Computed values

r2SCAN with HSE06 band edges predicts that CuAl<sub>2</sub> in contact with AlGaN<sub>2</sub>(10-10) (remark: this method failed its lab check) has a barrier height Φ<sub>Bn</sub> of 1.95 eV and a barrier height Φ<sub>Bp</sub> of 2.23 eV. r2SCAN+rVV10 with HSE06 band edges predicts that the CuSe<sub>2</sub>(010)/CaO(100) contact (remark: this method failed a lab check: a barrier's change between two metals on one substrate) has a barrier height Φ<sub>Bn</sub> of 4.33 eV and a barrier height Φ<sub>Bp</sub> of 0.980 eV. r2SCAN with HSE06 band edges gives Mg in contact with CdZnTe<sub>2</sub>(001) (remark: this method failed a lab check: a barrier's change between two contacts on one III–V crystal; this method failed a lab check: a barrier's change between two nitrides or other such compounds on Si or Ge) a barrier height Φ<sub>Bn</sub> of 0.27 eV and a barrier height Φ<sub>Bp</sub> of 1.20 eV. r2SCAN with HSE06 band edges gives MoNi<sub>4</sub> in contact with O-terminated diamond(111) (remark: this method failed its lab check) a barrier height Φ<sub>Bn</sub> of 3.51 eV and a barrier height Φ<sub>Bp</sub> of 1.79 eV.